Task: estimate the r2SCAN+rVV10 with HSE06 band edges result for a selenium atom occupying a sulfur lattice site ($\mathrm{Se_{S}}$) in ottemannite Sn$_{2}$S$_{3}$ (Wyckoff position 4c at (0.28, 0.25, 0.71), growth conditions giving the defect its lowest formation energy).
Answer: formation energy with the Fermi level at midgap 0.05 eV

Q: What does Eliashberg theory (on r2SCAN's linear response, with PBEsol's spin-orbit correction) give for PdPb [Pnma] (spin-orbit: if heavy)?
A: The r2SCAN-based isotropic Migdal–Eliashberg critical temperature corrected for spin-orbit interaction where applicable is 0.4 K, the T$_{c}$ (anisotropic Eliashberg, r2SCAN, any SOC correction included) is 0.4 K, the λ$_{ep}$ (r2SCAN, with any SOC correction) is 0.48, the r2SCAN logarithmically averaged phonon energy ħω_log, with the spin-orbit coupling correction if any is 6.7 meV, the Sommerfeld constant from r2SCAN with any spin-orbit coupling correction included is 2.48 mJ/(mol K²) and the clean-limit London penetration depth (r2SCAN, with any spin-orbit correction) is 54 nm.

Q: What does r2SCAN+rVV10 give for Bi$_{3}$Rh$_{2}$Ca$_{3}$ [Cmcm, No. 63]?
A: The volume per atom is 25 Å3/atom.

Task: estimate the a learned potential result for amorphous Se$_{46}$Ge$_{37}$As$_{17}$.
Answer: mass density 4.536 g cm⁻³, number density 35.972 atoms/nm³ and ⟨r⟩ 2.927

Q: What does r2SCAN with HSE06 band edges give for a fluorine atom occupying an oxygen lattice site ($\mathrm{F_{O}}$) in bodieite (Bi$_{2}$SO$_{10}$Te$_{2}$) (8f site at (0.2, 0.27, 0.62)) (remark: further charges may be stable)?
A: The E$_{ZPL}$ (hole capture, initial charge -1) is 2.94 eV, the Franck-Condon shift d$_{FC}$ for capture of a hole by a center of charge -1 is 1.26 eV, the mean energy of the phonons coupled to hole capture by a centre of charge -1 is 44 meV, the classical hole capture barrier (q = -1) is 0.56 eV, the photoluminescence peak energy for radiative recombination of a valence-band hole with the defect in charge state -1 is 1.68 eV and the free-to-bound emission linewidth at 300 K (hole capture in charge state -1) is 0.66 eV.

Q: What does r2SCAN+rVV10 shifted to the HSE06 gap give for InTmPbCl$_{6}$ [P-31c, No. 163] (remark: 4f levels left out)?
A: The absorption threshold for vertical transitions at α = 1 μm⁻¹ is 4.36 eV, the computed energy difference ΔE (absorption onset minus band gap) is 0.06 eV, the absorption threshold for vertical transitions at α = 10 μm⁻¹ is 4.58 eV, the α$_{direct}$ at λ = 589 nm is 0.00 per μm and the limiting efficiency of a 0.5-micrometre-thick solar cell based on the direct absorption spectrum is 0.0 %.

Q: What does r2SCAN give for RbH$_{2}$PO$_{3}$ (010) [P2$_{1}$/c, No. 14] (terminated by H (out of H$_{2}$O), with Rb (out of RbO), half a plane of P$_{2}$O$_{2}$, O (out of RbO), 2 H, O, HO (out of H$_{2}$O) and O beneath)?
A: The shift of the outer H atoms toward the vacuum, relative to the slab midplane is 0.00 Å.

Q: What does r2SCAN+rVV10 give for Ga$_{3}$AsSe$_{3}$ [Cm, No. 8]?
A: The bulk modulus K is 47 GPa.

Q: What does B1WC give for LiIrTe2 [P-3m1] (+2.25% shear strain between [11-20] and [1-100])?
A: The elastic strain energy is 1.920 meV per atom and the tangential stress is 1.291 GPa.

Task: estimate the r2SCAN+rVV10 shifted to the HSE06 gap result for C$_{12}$H$_{8}$B$_{2}$I$_{2}$ [C2/m, No. 12].
Answer: computed energy difference ΔE (absorption onset minus band gap) 0.12 eV, absorption threshold for vertical transitions at α = 10 μm⁻¹ 2.67 eV, α$_{direct}$ at λ = 589 nm 0.00 per μm and limiting efficiency of a 0.5-micrometre-thick solar cell based on the direct absorption spectrum 12.1 %

Q: What does PBEsol give for NiHf$_{4}$Sb [P4/mcc, No. 124] (remark: without LO-TO splitting)?
A: The ω$_{max}$(Γ) is 274 cm-1.

Q: What does r2SCAN+SOC give for NbTaO$_{5}$ [P2$_{1}$/c, No. 14]?
A: The SOC-induced valence-band spin splitting is 0.00 meV, the valence-band spin-splitting coefficient α is 0.00 eV Å, the conduction band spin-splitting energy is 0.00 meV and the conduction-band spin-splitting coefficient α is 0.00 eV Å.

Q: What does r2SCAN with HSE06 band edges give for Cl on O's site in hexagonal BaAl2O4 [P63] (site 6c at 0.18 0.68 0.74)?
A: The (+1/-1) CTL above the VBM is 4.59 eV and the (+1/-1) CTL below the CBM is 1.21 eV.

Task: estimate the r2SCAN+rVV10 result for BaZnSnS4 [Fdd2].
Answer: ρ 4.03 g cm⁻³, energy above the convex hull of competing phases 10 meV per atom and E$_{coh}$ 4.06 eV per atom
Experiment gives BaZnSnS4 (Fdd2) a density of 4.019 g/cm³ (orthorhombic, calculated from X-ray cell).

Task: estimate the PBEsol result for Mn$_{3}$CrV$_{4}$ (110) [P4/mmm, No. 123] (6.0 Å thick layer) (remark: doubtful).
Answer: work function Φ 4.9 eV

Task: estimate the HSE06 result for BeCdHg3S5 [R3m].
Answer: computed E$_{g}$ 1.1 eV

Q: What does r2SCAN+SOC give for electron carriers in CuN$_{2}$H$_{6}$Br [C2/c, No. 15]?
A: The S (600 K, doping 1e+18 cm⁻³) is -497 μV K⁻¹, the S (600 K, doping 1e+19 cm⁻³) is -301 μV K⁻¹ and the S (600 K, doping 1e+20 cm⁻³) is -126 μV K⁻¹.

Q: What does PBE0 give for a vacancy–hydrogen defect pair ($\mathrm{Vac_{O}}$–$\mathrm{H_{i}}$) in α-quartz GeO$_{2}$ (remark: v_O–H_i(+3) may not be converged)?
A: The (+3/+1) CTL above the VBM is 2.38 eV.

Q: What does r2SCAN+U give for MgVC$_{2}$O$_{6}$ [R-3, No. 148] (remark: without LO-TO splitting)?
A: The ω$_{max}$(Γ) is 1456 cm-1.

Task: estimate the HSE06 result for orthorhombic YLaO$_{3}$ (100) (terminated by 2 O, with LaO beneath, from the bulk band edges).
Answer: surface electron affinity (EA) 0.1 eV

Q: What does r2SCAN give for Eu$_{3}$Sb$_{5}$O$_{12}$ [I-43m, No. 217]?
A: The m$_{e}$* is 23.00 m0.

Q: What does r2SCAN give for HfSrF$_{6}$ [P2$_{1}$/c, No. 14] (remark: without LO-TO splitting)?
A: The ω$_{max}$(Γ) is 609 cm-1.

Q: What does r2SCAN+rVV10 give for SrRuO$_{3}$(100) [Pnma]/SiGe(110) [F-43m] (remark: this method failed a lab check: work of separation)?
A: The ideal work of separation (W$_{sep}$) is 2.62 J/m².

Task: estimate the PET-OMat-S (machine-learned potential) result for GaAgGeSe$_{4}$ [I-4, No. 82].
Answer: volume per atom 26 Å3/atom